With MACE-MPA-0 (machine-learned potential), we obtain for Cu$_{4}$Ti$_{3}$ (space group I4/mmm, tetragonal) (uniaxially strained by +0.5% along [001]) (remark: without LO-TO splitting) a top optical phonon of 284 cm⁻¹.

With r²SCAN, we obtain for MoFe5Pt6 (space group Immm) a sizes of spin moments (with spin-orbit coupling, Mo) of 0.94 μB, a sizes of spin moments (with spin-orbit coupling, Pt) of 0.26 μB and a net spin moment (with spin-orbit coupling) of 15.83 μB per formula unit.